DFT results

Within r2SCAN, Nb3AlC2 (P63/mmc) is found to have a cell volume per atom of 13.4 Å^3/atom.
Within PBEsol, U2RhC2 (No. 139) is found to have a cell volume per atom of 14.4 Å^3/atom.